Calculated properties

Gd₃CuO₆ (P1̄, triclinic) was studied in DFT-r2SCAN, where its mean O 1s core-level shift due to screening equals 0.97 eV.